| Formula | Symmetry | System | Method | Remark | Total magnetic moment per atom [μB/atom] |
|---|---|---|---|---|---|
| Mn8P2Sb5As | Cm | - | DFT (r2SCAN) | doubtful: it relaxed to a cell whose proportions differ from the given one's by over 8% | 1.84 |
| MgZn3Te4 | I-42m, tetragonal | - | DFT (r2SCAN) | - | 0.00 |
| Fe2TeSe | P4mm, tetragonal | - | r2SCAN+rVV10 | - | 0.00 |
| VCl2F2 | P2/c, monoclinic | - | r2SCAN+U+rVV10 | - | 0.20 |
| Pm2SCl2 | R-3m, rhombohedral | - | rev-vdW-DF2 | 4f moments left out | 0.00 |
| Tl5CrBr8 | Cmmm | - | r2SCAN+U+rVV10 | - | 0.00 |
| Ta6NbCo6 | R-3m, rhombohedral | (10-11) surface, 4.2-Å-thick slab | hybrid DFT (HSE06) | - | 0.41 |
| Ta3Re2CoSi2B | P-62m | - | DFT (r2SCAN) | the magnetic order is undecided | 0.00 |